Calculated properties

We ran r2SCAN on Be3WMo2N6 (P3m1) and found that its cell volume V is 105.8 Å³ and its number of formula units Z is 1.

When Ta6TiRu intermetallic (I4/mmm, #139) is calculated with r2SCAN, the cell volume V is 275.2 Å³ and the number of formula units Z is 2.

When the cesium cadmium zirconium oxide Cs2CdZrO4 (I-4, #82) is calculated with MACE-MPA-0 (machine-learned potential), the cell volume V is 373.9 Å³ and the number of atoms in the cell is 16.

When BaSr2Cd2O5 (C2/m) is calculated with TM, the cell volume V is 323.1 Å³, the number of atoms in the cell is 20 and the volume per atom is 16.16 Å³.